Computed values

Calculations on Hg4Pb2STe5 (P3m1, trigonal) with PET-OMAD-S (machine-learned potential) yield a cell volume (12 atoms) of 431.9 Å³ and a volume per atom of 36.00 Å³.
Calculations on OsPbBaO6 (C2, monoclinic) with SevenNet-0 (machine-learned potential) yield a unit cell volume of 312.0 Å³, a number of atoms in the cell of 18 and a volume per atom of 17.34 Å³.
With r2SCAN+rVV10, we obtain for CaLa2ScSe4 (P2/m) a cell volume V (8 atoms) of 202.2 Å³.
With r2SCAN, we obtain for RhKTe2 (P-3m1, trigonal) a volume of the unit cell of 113.0 Å³ and a number of formula units Z of 1.
Calculations on nickel monosilicide (NiSi) (Fm-3m, cubic) with PBE yield a cell volume V of 106.6 Å³, a number of formula units Z of 4 and a volume per atom of 13.32 Å³.
With r2SCAN, we obtain for Mg2LaSi2 (P4/mmm, tetragonal) a unit-cell volume (Z = 1) of 108.6 Å³.
With r2SCAN+U, we obtain for VP2O7 (P21, monoclinic) a cell volume V of 251.6 Å³ and a number of atoms in the cell of 20.
With r2SCAN, we obtain for CaP3 (C2/m) a unit cell volume (16 atoms) of 324.2 Å³.
With r2SCAN, we obtain for YRuGa4 (Pmma) a volume of the conventional unit cell of 213.4 Å³, a number of atoms in the cell of 12 and a volume per atom of 17.78 Å³.
With r2SCAN+rVV10, we obtain for Al11Rb3O18 (C2/m, monoclinic) a cell volume V (128 atoms) of 1517 Å³ and a volume per atom of 11.85 Å³.
Calculations on In2SrBaGe2 (P-3m1, trigonal) with r2SCAN yield a cell volume of 181.0 Å³ and a number of atoms in the cell of 6.
With optB88-vdW, we obtain for WReS2Se2 (P-6m2) a cell volume V of 117.2 Å³ and a number of atoms in the cell of 6.